DFT results

| Compound | Space group | Theory | Remark | Result |
|---|---|---|---|---|
| CoNi$_{3}$Cu$_{2}$ | P4mm | r2SCAN | another spin order may be lower | net moment 3.77 μB/formula unit |
| Zr2TiC3 | Immm | r2SCAN | - | total spin moment per formula unit 0.00 μB |